First-principles data

HgMn(SeO4)2 (C2/m) by r2SCAN+U => magnetic moment 0.00 μB/formula unit
CuS$_2$C$_2$O$_6$F$_6$ (P$\bar{1}$) by LDA+U (remark: other calculations of this phase find no net moment) => magnetic moment per formula unit 1.00 μB
V$_3$Co$_4$B$_7$ (Cmcm) by r²SCAN => total magnetic moment per formula unit 3.20 μB
Bi(HF$_2$)$_3$ (Pm$\bar{3}$) by HSE => total spin moment per formula unit 0.00 μB